derived from AMSET without the carriers' screening of phonons (r2SCAN's bands fitted to HSE06's, with spin-orbit coupling), and from the phonons' Boltzmann equation (r2SCAN) run on YBiTe3 (space group Fddd), temperature: 600, bands: hse06, carriers: holes, doping: 19 finished: peak figure of merit with holes at 600 K for the lattice scaled from 300 K = 0.33